First-principles data

We ran r²SCAN+rVV10 on Ni$_{2}$Si (100) on top of NdSb (100) and found that its work of separation is 2.25 J/m², its shortest distance across is 2.49 Å and its contact potential is 0.583 eV.
When TiSe$_{2}$ (0001) on top of Cu (110), fit 2 is calculated with r²SCAN+rVV10, the work of separation is 1.41 J/m², the shortest distance across is 2.37 Å and the contact potential is 1.02 eV.
When Pd(111) on LaPO4(010) (monazite structure) is calculated with r²SCAN+rVV10 (remark: this method failed a lab check: a work of adhesion's change between two substrates), the work of separation is 0.72 J/m², the work of adhesion (at most twice the metal's surface energy) is 0.72 J/m² and the contact angle is 128 degrees.
We ran r²SCAN+rVV10 on C2/m NbSb2(001) on Pbcn Mo2C(111) and found that its work of separation is 3.51 J/m², its shortest distance across is 2.26 Å and its contact potential is -0.40 eV.
When PtCoO$_{2}$ (11$\bar{2}$0) on top of HgCdTe$_{2}$ (001) [zincblende (100)] is calculated with r²SCAN+rVV10 (remark: this method failed a lab check: work of separation), the work of separation is 1.04 J/m².
When FeAl$_{6}$ (001) on top of Cu (111), fit 4 is calculated with r²SCAN+rVV10, the work of separation is 3.00 J/m², the shortest distance across is 2.31 Å and the contact potential is -0.352 eV.
We ran r²SCAN+rVV10 on Na (100) on top of AlP (110) (remark: this method failed a lab check: work of separation) and found that its work of separation is 0.84 J/m².
We ran r²SCAN+rVV10 on PbClF (001) on top of InP (100) and found that its work of separation is 0.622 J/m², its shortest distance across is 2.83 Å and its interface dipole is 0.268 eV.
We ran r²SCAN+rVV10 on Pm-3m ScRh3(100) on F-43m ZnS(100), fit 2 (remark: this method failed a lab check: work of separation) and found that its work of separation is 2.85 J/m².
When CuZn(110) on Ni2B(101) (CuAl2 structure) is calculated with r²SCAN+rVV10, the work of separation is 3.67 J/m², the work of adhesion (at most twice the metal's surface energy) is 3.23 J/m², the contact angle is 0 degrees and the spacing is 1.72 Å.
We ran r²SCAN+rVV10 on CoSi$_{2}$ (110) on top of SrTiO$_{3}$ (100), fit 2 (remark: this method failed a lab check: work of separation) and found that its work of separation is 1.28 J/m².
We ran r²SCAN+rVV10 on a film of Au (111) on TiC (001) and found that its work of separation is 1.83 J/m², its work of adhesion (at most twice the metal's surface energy) is 1.83 J/m², its contact angle is 60 degrees and its spacing is 2.28 Å.
We ran r²SCAN+rVV10 on R-3m MgCN2(01-12) on I41/a CaWO4(001) and found that its work of separation is 0.53 J/m², its shortest distance across is 2.12 Å and its interface dipole is 0.09 eV.
We ran r²SCAN+rVV10 on Ir (111) on top of monoclinic MoO$_{2}$ (100), fit 3 and found that its work of separation is 2.50 J/m², its shortest distance across is 2.02 Å and its contact potential is 1.23 eV.
We ran r²SCAN+rVV10 on Mo$_{2}$B (101) on top of Hf$_{3}$Ge$_{2}$ (100) and found that its work of separation is 4.33 J/m², its shortest distance across is 2.31 Å and its contact potential is 0.70 eV.
We ran r²SCAN+rVV10 on Ta$_{2}$C (0001) on top of CaGa$_{4}$O$_{7}$ (100) (remark: this method failed a lab check: work of separation) and found that its work of separation is 3.21 J/m².
When P-3m1 BaMg2As2(0001) on I4/mmm Nd2O2Te(103) is calculated with r²SCAN+rVV10, the work of separation is 1.04 J/m², the shortest distance across is 1.92 Å and the interface dipole is 0.195 eV.
We ran r²SCAN+rVV10 on P42/nmc ZrO2(100) on I-42d CuAlS2(110) and found that its work of separation is 1.76 J/m², its shortest distance across is 1.83 Å and its interface dipole is -2.94 eV.
We ran r²SCAN+rVV10 on Nb$_{4}$N$_{5}$ (001) on top of Ti$_{6}$O (10$\bar{1}$0) and found that its work of separation is 3.69 J/m², its shortest distance across is 1.95 Å and its contact potential is -0.11 eV.
We ran r²SCAN+rVV10 on Fm-3m Co(111) on F-43m ZnS(111)A, fit 2 (remark: this method failed a lab check: work of separation) and found that its work of separation is 1.74 J/m².
We ran r²SCAN+rVV10 on Ta$_{2}$Se (001) on top of CaIn$_{2}$P$_{2}$ (0001) (remark: this method failed a lab check: work of separation) and found that its work of separation is 0.97 J/m².
We ran r²SCAN+rVV10 on I-42d CuGaTe2(110) on F-43m CdS(110) and found that its work of separation is 1.05 J/m², its shortest distance across is 2.25 Å and its interface dipole is -0.11 eV.
When BaGeF$_{6}$ (10$\bar{1}$0) on top of monoclinic HfZrO$_{4}$ (001) [ferroelectric hafnia (100)] is calculated with r²SCAN+rVV10, the work of separation is 0.653 J/m², the shortest distance across is 2.30 Å and the interface dipole is -0.688 eV.
We ran r²SCAN+rVV10 on Cmcm ScGe2(010) on P42/mnm GeO2(100) (remark: this method failed a lab check: work of separation) and found that its work of separation is 2.03 J/m².